DFT results

HSE12s gives Ti2TaCu3 [Pmmm] (on the lattice of Ti2TaAl3) a calculated band-gap energy of 0.00 eV.
r²SCAN predicts that ErCu4Ag [F-43m] has a shear modulus of elasticity of 44.3 GPa, an E-modulus of 119 GPa, a transverse contraction ratio of 0.34, a density of 10.1 g/cc, a bulk modulus of elasticity of 124 GPa and a universal elastic anisotropy index of 0.00.